Simulation summary

compound; space group; theory; highest Γ-point phonon frequency without LO–TO splitting [cm^-1]
cubic TmCu3Ni4O12; Im-3; r2SCAN; 658